Compound	Symmetry	System	Functional	Remark	Result
InTe (110) deposited on Ca2Nb2O7 (110)	-	-	r²SCAN+rVV10	this method failed a lab check: work of separation	work of separation 0.55 J/m2
C15 Al2Ca (111)	-	-	r²SCAN	-	specific surface energy 1.03 J/m2
Ir2ScO6	P-31m	-	r²SCAN	-	Ir–O nearest-neighbor distance 1.98 Å; Sc–O nearest-neighbor distance 2.13 Å
Sn4Ag2Sc3	C2/m	-	r²SCAN	-	Vzz(Ag) -3.39 ×10²¹ V/m²; EFG asymmetry parameter η at the Ag site 0.52
Ge4Te3S	P2/c	holes	r²SCAN + SOC	The undoped crystal's own electrons and holes change the coefficient by 10 μV/K or more up to 10¹⁸ per cm³ at 600 K and up to 10¹⁹ at 900 K, and the second set's often at heavier doping and lower temperature too. Those values hang on the gap, and on giving electrons and holes the same relaxation time. r2SCAN usually makes a gap too narrow. HSE06 gives these bands a gap of 0.65 eV	Seebeck coefficient at 600 K and a carrier concentration of 1e+18 cm⁻³ 315 μV K⁻¹; Seebeck coefficient at 600 K and a carrier concentration of 1e+19 cm⁻³ 319 μV K⁻¹; Seebeck coefficient at 600 K and a carrier concentration of 1e+20 cm⁻³ 190 μV K⁻¹; Seebeck coefficient at 600 K and a carrier concentration of 1e+21 cm⁻³ 73 μV K⁻¹
RuNb2Ta2 (110)	I4/mmm	-	RPBE	-	E_ads(O) from RPBE -2.40 eV
Hf12In3Al	P4/mmm	-	r²SCAN	-	imaginary part of the interband dielectric function at 3 eV 14; imaginary part of the interband dielectric function at 5 eV 7.4
wurtzite GaN	-	In_i migration, triply positive	r²SCAN	In r2SCAN a form with the displaced host atom further from the guest, or the host further rearranged, lies up to 0.3 eV below the lowest compact form	migration energy barrier Em parallel to the (0 0 1) plane 1.01 eV; Em (3D, upper bound) 1.47 eV
CeCs2Se2Cl2	I4/mmm	-	r²SCAN+rVV10	-	V/N 38.0 A^3/atom
Ba3O8	Pmmm	-	r²SCAN	-	magnetization M 0.00 μ_B/atom
ordered TiP0.25Sb0.75	Cmmm	-	r²SCAN	-	calculated VBM–CBM gap 0.00 eV
FeMnCoS4	P4122	-	r²SCAN	-	ħω_p 1.72 eV; RMS Fermi velocity 1.88 ×10⁵ m/s; bulk resistivity × electron mean free path 38.5 ×10⁻¹⁶ Ω m²; smallest principal plasma frequency 1.70 eV; plasma frequency along the direction where it is highest 1.72 eV; resistivity × MFP along the best axis 37.6 ×10⁻¹⁶ Ω m²
V5FeRu4	P4/mmm	-	r²SCAN	-	3d-projected electron count per V site in the occupied bands 3.8; V 3d-band center vs. EF (occupied states) -2.59 eV; 3d-projected electron count per Fe site in the occupied bands 6.7; Fe 3d-band center vs. EF (occupied states) -2.76 eV; 4d-projected electron count per Ru site in the occupied bands 7.3; Ru 4d-band center vs. EF (occupied states) -3.57 eV
Ga2Mg4La	P42/mnm	-	r²SCAN	-	Fermi-level DOS projected onto La 5d orbitals (per eV per La atom) 1.21; Fermi-level DOS projected onto La 4f orbitals (per eV per La atom) 0.10; Fermi-level DOS projected onto Ga 4s orbitals (per eV per Ga atom) 0.041; Fermi-level DOS projected onto Ga 4p orbitals (per eV per Ga atom) 0.65
TiCdTeO6	P-31c	-	r²SCAN	-	effective mass of electrons 0.91 m0
P-3m1 PdTe2(0001) on P3121 IrGe4(0001)	-	-	r²SCAN+rVV10	-	minimum interfacial distance 2.57 Å
Cs2NaAsO4	P21/m	holes	r²SCAN + SOC	The holes are so heavy that they may hop rather than move in bands, which the calculation assumes	Seebeck coefficient at 600 K and a carrier concentration of 1e+18 cm⁻³ 852 μV K⁻¹; Seebeck coefficient at 600 K and a carrier concentration of 1e+19 cm⁻³ 653 μV K⁻¹; Seebeck coefficient at 600 K and a carrier concentration of 1e+20 cm⁻³ 455 μV K⁻¹; Seebeck coefficient at 600 K and a carrier concentration of 1e+21 cm⁻³ 260 μV K⁻¹
Sr0.754Ba0.246O	Fm-3m	random solid solution	r²SCAN	-	V/N 18.2 A^3/atom
PaLi3Se4	P2/c	-	r²SCAN	-	single-crystal elastic constant C44 18.2 GPa; single-crystal elastic constant C55 17.8 GPa; single-crystal elastic constant C66 17.1 GPa; single-crystal elastic constant C15 3.3 GPa; single-crystal elastic constant C25 -3.6 GPa; single-crystal elastic constant C35 -2.0 GPa
MoCdTeO6	P-421m	-	HSE	-	calculated monolayer bandgap Eg 4.44 eV
BaZn3Al4	P4/mmm	on the lattice of CaZn3Al4	r²SCAN	-	mean nearest-neighbour distance 2.628 Å; average distance from the Ba site to its 16 nearest neighbors 3.345 Å
CrCs2F6	Fm-3m	-	r²SCAN+U	-	ΔE_hull 0.0 meV/atom; ρ 3.99 g cm⁻³
MnP-type VS	-	-	vdW-DF2	-	D(E) averaged from about 0.2 eV below to about 0.2 eV above EF 0.860 states/eV per atom
CsSbF6	R-3	Ge on Sb's site	DD-RSH-CAM	further charges may be stable	transition level ε(0/+) measured from the VBM 4.67 eV; transition level ε(0/+) measured down from the CBM 7.75 eV; transition level ε(-/0) measured from the VBM 5.63 eV; transition level ε(-/0) measured down from the CBM 6.79 eV